At the r²SCAN level, BaPbOsO₆ (P312, #149) shows an E above hull of 38 meV atom⁻¹, an energy of cohesion of 4.93 eV atom⁻¹, a volumetric mass density of 6.86 g cm⁻³ and a formation energy with SOC of -1.559 eV atom⁻¹. According to r²SCAN, three-layer Aurivillius La₂Bi₂Ti₃O₁₂ has an E above hull of 2 meV atom⁻¹, an energy of cohesion of 6.17 eV atom⁻¹, a volumetric mass density of 7.12 g cm⁻³ and a formation energy with SOC of -2.936 eV atom⁻¹. At the r2SCAN+rVV10 level, RbInBr₂ (Pmmn, #59) shows an E above hull of 57 meV atom⁻¹, an energy of cohesion of 2.93 eV atom⁻¹ and a volumetric mass density of 3.96 g cm⁻³. At the r2SCAN+rVV10 level, Tl₃ThCl₇ (Cm, #8) shows an E above hull of 37 meV atom⁻¹, an energy of cohesion of 3.89 eV atom⁻¹, a volumetric mass density of 5.45 g cm⁻³ and a formation energy with SOC of -1.790 eV atom⁻¹. According to r2SCAN+rVV10, Fr6RaCl8 (Fm-3m) has an E above hull of 77 meV atom⁻¹, a volumetric mass density of 4.35 g cm⁻³ and a formation energy with SOC of -2.330 eV atom⁻¹. At the r2SCAN+rVV10 level, C₂₄H₃₂Cl₁₂N₆O₂Pd₃ (P1̄, #2) shows an E above hull of 173 meV atom⁻¹, an energy of cohesion of 4.43 eV atom⁻¹ and a volumetric mass density of 2.20 g cm⁻³. At the r2SCAN+rVV10 level, PbZrCl₆ (C2/m, #12) shows an E above hull of 30 meV atom⁻¹, an energy of cohesion of 3.99 eV atom⁻¹, a volumetric mass density of 3.72 g cm⁻³ and a formation energy with SOC of -1.830 eV atom⁻¹. At the r2SCAN+U level, BaPuO3 (Pm-3m) shows an E above hull of 43 meV atom⁻¹ and a volumetric mass density of 8.28 g cm⁻³. Experimentally, it has a density of 8.52 g/cm³ (cubic).